{"formula": "inverse spinel Zn2SnO4", "sg": "P4_122, #91", "xc": "r²SCAN", "Frohlich binding (hole) [meV]": 272, "Frohlich binding (electron) [meV]": 72}
{"formula": "InGa7As8", "sg": "F-43m, #216", "xc": "r²SCAN", "Frohlich binding (hole) [meV]": 5, "Frohlich binding (electron) [meV]": 2}